DFT results

DFT-r2SCAN predicts that α-BaZr(PO$_{4}$)$_{2}$ has a percent change of axes for 1 percent of volume (a) of 0.64, a percent change of axes for 1 percent of volume (b) of 0.08 and a percent change of axes for 1 percent of volume (c) of 0.26.

DFT-r2SCAN gives Ta10Ga6N (P-31m) a percent change of axes for 1 percent of volume (a) of 0.32 and a percent change of axes for 1 percent of volume (c) of 0.35.